Task: estimate the r²SCAN result for Sc4Ni2Pt (R-3m).
Answer: reflectance dip wavelength 390 nm and reflectance at the dip 38 %

Q: What does r²SCAN give for La2IrPt3Si4 (P-4m2)?
A: The reflectance dip wavelength is 520 nm and the reflectance at the dip is 42 %.

Q: What does r²SCAN give for YMg4Ag2 (Cmmm)?
A: The reflectance dip wavelength is 480 nm and the reflectance at the dip is 67 %.

Task: estimate the r²SCAN result for MnTiN2 (I41/amd).
Answer: reflectance dip wavelength 490 nm and reflectance at the dip 25 %

Q: What does r²SCAN give for Sc3PtAu2 (P4/mmm)?
A: The reflectance dip wavelength is 470 nm and the reflectance at the dip is 21 %.

Q: What does r²SCAN give for LaFeCoB2 (I-4m2)?
A: The reflectance dip wavelength is 460 nm and the reflectance at the dip is 36 %.

Q: What does r²SCAN give for Mg4Sb2N (I4/mmm)?
A: The reflectance dip wavelength is 720 nm and the reflectance at the dip is 16 %.

Q: What does r²SCAN give for Mg4Ni5Bi4 (R3m)?
A: The reflectance dip wavelength is 620 nm and the reflectance at the dip is 36 %.